[r2SCAN] monoclinic Hf3GeO8 in P2, monoclinic: cell volume = 136.3 Å³, number of atoms in the cell = 12, volume per atom = 11.36 Å³